## trigonal La6GaTe5(01-12) surface (No. 164)
r2SCAN results
adsorption energy of intact H2 (r²SCAN): -0.21 eV

## monoclinic barium trimolybdate(010) surface (No. 14)
r2SCAN results
adsorption energy of intact H2 (r²SCAN): -0.08 eV